Simulation summary

* hafnium chromium aluminum nitride (Hf$_4$CrAlN$_2$) [P$\bar{6}$m2]: PBEsol (remark: doubtful) ΔH$_f$ -0.9 eV per atom